Calculated properties

| Compound | Space group | Theory | Adsorption energy of whole N2 in RPBE [eV] |
|---|---|---|---|
| hexagonal GaH<sub>2</sub>RuTh(10-12) surface | P6<sub>3</sub>/mmc | RPBE | -0.24 |